DFT results

Zr2CoN2 (I4/mmm) was studied in PBEsol+DMFT, where its electronic specific heat coefficient equals 9.765 mJ/(mol K²).

Ca2Co3Au (R-3m) (+2% biaxial strain in the (10-10) plane, other dimensions held) was studied in PBEsol+DMFT, where its electronic specific heat coefficient equals 181.86 mJ/(mol K²).

IrNi5 (Cmmm) (biaxial ε∥ = -2.25%, (010) plane) was studied in PBEsol+DMFT, where its electronic specific heat coefficient equals 39.144 mJ/(mol K²).

Mg3Pt6Co2Ni (C2/m) was studied in PBEsol+DMFT, where its electronic specific heat coefficient equals 149.0 mJ/(mol K²).